Simulation summary

formula  symmetry  functional  result
In3Ca9N2  P-3m1  r2SCAN meta-GGA  N-site V_zz -0.58 ×10²¹ V/m²; N quadrupolar asymmetry parameter η_Q 0.09; abs(C_Q) for N 0.288 MHz; maximum nitrogen nuclear quadrupole resonance (NQR) frequency 0.222 MHz
FeCaSi3  I4mm  r2SCAN meta-GGA  Ca-site V_zz 1.41 ×10²¹ V/m²; Ca quadrupolar asymmetry parameter η_Q 0.03; abs(C_Q) for Ca 1.39 MHz; maximum calcium nuclear quadrupole resonance (NQR) frequency 0.298 MHz; Fe-site V_zz -0.88 ×10²¹ V/m²; Fe quadrupolar asymmetry parameter η_Q 0.46
ZrTl2RbI8  P-1  r²SCAN+rVV10  Zr-site V_zz 2.02 ×10²¹ V/m²; Zr quadrupolar asymmetry parameter η_Q 0.75; abs(C_Q) for Zr 8.58 MHz; maximum zirconium nuclear quadrupole resonance (NQR) frequency 2.37 MHz
MnAl2AsO8  Cmmm  r²SCAN+U  Mn-site V_zz 4.83 ×10²¹ V/m²; Mn quadrupolar asymmetry parameter η_Q 0.87; abs(C_Q) for Mn 38.5 MHz; maximum manganese nuclear quadrupole resonance (NQR) frequency 10.4 MHz; Al-site V_zz 1.56 ×10²¹ V/m²; Al quadrupolar asymmetry parameter η_Q 0.50